Calculated properties

With r2SCAN meta-GGA, we obtain for Zr2FePdBi2 (space group I-42d) an energy separation between the two highest valence bands of 0.00 eV.

Calculations on C₁₃H₁₂O₄ (space group P2₁) with r2SCAN+rVV10 yield an energy separation between the two highest valence bands of 0.00 eV.

With r2SCAN meta-GGA, we obtain for KSr₂AtO₆ (space group R-3) an energy separation between the two highest valence bands of 0.09 eV.

Calculations on CsRbAl₂F₈ (space group R-3) with r2SCAN meta-GGA yield an energy separation between the two highest valence bands of 0.00 eV.